{"formula": "In2Au3Sb5", "sg": "R3m, no. 160", "xc": "DFT-PBEsol", "remark": "doubtful", "cell volume (hexagonal axes, 30 atoms) [Å³]": 921.6, "volume per atom [Å³]": 30.72}
{"formula": "Sr2SnZrO6", "sg": "Fm-3m", "xc": "DFT-PBEsol", "cell volume (Z = 4) [Å³]": 546.3}
{"formula": "Sn2GeSSe5", "sg": "P3m1", "xc": "rVV10", "unit cell volume (9 atoms) [Å³]": 226.9, "volume per atom [Å³]": 25.21}
{"formula": "Hf2CoPd", "sg": "Amm2, no. 38", "xc": "DFT-r2SCAN", "unit cell volume [Å³]": 135.7, "number of formula units Z": 2}
{"formula": "CoPd2Zn", "sg": "P4mm", "xc": "MACE-MPA-0 (machine-learned potential)", "conventional cell volume (Z = 1) [Å³]": 55.68, "volume per atom [Å³]": 13.92}
{"formula": "Sr4Li4CuAg3O8", "sg": "Pm, no. 6", "xc": "DFT-r2SCAN", "unit cell volume (Z = 1) [Å³]": 299.0, "volume per atom [Å³]": 14.95}
{"formula": "Ti4AlGe6Si", "sg": "Pmm2, no. 25", "xc": "DFT-r2SCAN", "unit cell volume (12 atoms) [Å³]": 188.4, "volume per atom [Å³]": 15.70}
{"formula": "Nb3W7", "sg": "C2/m, no. 12", "xc": "DFT-PBEsol", "unit cell volume (20 atoms) [Å³]": 323.1, "volume per atom [Å³]": 16.16}
{"formula": "TaSiC2", "sg": "P3m1", "xc": "DFT-PBEsol", "unit cell volume (8 atoms) [Å³]": 97.05}
{"formula": "GeSbSe3", "sg": "R-3, no. 148", "xc": "r²SCAN+D3(BJ)", "volume of the unit cell (hexagonal axes, 30 atoms) [Å³]": 802.4}
{"formula": "R8 silicon", "xc": "GFN1-xTB (tight binding)", "unit cell volume (hexagonal axes) [Å³]": 477.2, "number of atoms in the cell": 24}
{"formula": "GaAs", "sg": "P63/mmc", "xc": "GFN1-xTB (tight binding)", "unit cell volume [Å³]": 79.22, "number of atoms in the cell": 4, "volume per atom [Å³]": 19.81}
{"formula": "Lu2Sc6SbAs7", "sg": "Imm2", "xc": "SG4", "volume of the unit cell [Å³]": 671.7, "number of formula units Z": 2}
{"formula": "MnCo3", "sg": "Pm-3m, no. 221", "xc": "DFT-PBEsol", "volume of the conventional unit cell [Å³]": 40.65, "number of atoms in the cell": 4}
{"formula": "FeNiMn2O6", "sg": "R3, no. 146", "xc": "DFT-r2SCAN", "remark": "not the ground state", "cell volume V (hexagonal axes) [Å³]": 287.2, "number of atoms in the cell": 30, "volume per atom [Å³]": 9.573}
{"formula": "Cr2SiBi", "sg": "P-1, no. 2", "xc": "r²SCAN+rVV10", "unit-cell volume [Å³]": 1506, "number of formula units Z": 20}
{"formula": "MoMnAl", "sg": "I4mm", "xc": "MACE-MPA-0 (machine-learned potential)", "volume of the conventional unit cell [Å³]": 81.67, "number of formula units Z": 2}
{"formula": "AuCd", "sg": "P63/mmc, no. 194", "xc": "DFT-r2SCAN", "volume of the conventional unit cell [Å³]": 75.48, "number of formula units Z": 2}
{"formula": "Cr4MgGa", "sg": "P4/nmm, no. 129", "xc": "DFT-PBEsol", "remark": "not the ground state; doubtful", "volume of the conventional unit cell (12 atoms) [Å³]": 157.1}
{"formula": "LaAgPoS", "sg": "R-3m, no. 166", "xc": "r²SCAN+rVV10", "unit-cell volume (hexagonal axes, 24 atoms) [Å³]": 695.3}
{"formula": "VCu6In", "sg": "P4/mmm", "xc": "MACE-MPA-0 (machine-learned potential)", "remark": "not the ground state", "volume of the unit cell [Å³]": 108.2, "number of atoms in the cell": 8}
{"formula": "Ru3Co5", "sg": "Pmm2, no. 25", "xc": "DFT-PBEsol", "unit cell volume [Å³]": 90.96, "number of atoms in the cell": 8}
{"formula": "NbCo4Al", "sg": "F-43m, no. 216", "xc": "DFT-HSE06", "volume of the conventional unit cell [Å³]": 281.0, "number of atoms in the cell": 24}
{"formula": "Ga2NP", "sg": "R3m, no. 160", "xc": "DFT-PBE", "volume of the unit cell (hexagonal axes) [Å³]": 193.7, "number of atoms in the cell": 12}
{"formula": "Pt4Ni5", "sg": "I4/mmm, no. 139", "xc": "DFT-PBEsol", "volume of the conventional unit cell [Å³]": 226.6, "number of formula units Z": 2}
{"formula": "B2 YCu", "xc": "PET-OMat-S (machine-learned potential)", "conventional cell volume (2 atoms) [Å³]": 41.82}
{"formula": "Mo2Ge", "sg": "I4/mcm, no. 140", "xc": "DFT-r2SCAN", "unit cell volume [Å³]": 183.5, "number of atoms in the cell": 12, "volume per atom [Å³]": 15.29}
{"formula": "Sc4Al3N7", "sg": "R3m", "xc": "DFT-PBEsol", "unit cell volume (hexagonal axes) [Å³]": 418.5, "number of formula units Z": 3}
{"formula": "RuSi2", "sg": "Fm-3m, no. 225", "xc": "DFT-r2SCAN", "volume of the conventional unit cell [Å³]": 179.0, "number of formula units Z": 4, "volume per atom [Å³]": 14.92}
{"formula": "CaAgTeF", "sg": "P4/nmm", "xc": "PET-MAD-S 1.6+D3(BJ) (machine-learned potential)", "volume of the unit cell (8 atoms) [Å³]": 164.1}
{"formula": "Hg3Sb2I2", "sg": "P-1", "xc": "DFT (LDA)", "unit cell volume [Å³]": 213.7, "number of atoms in the cell": 7, "volume per atom [Å³]": 30.53}
{"formula": "Tl2TcF7", "sg": "C2/c, no. 15", "xc": "DFT-r2SCAN", "unit-cell volume (40 atoms) [Å³]": 649.6}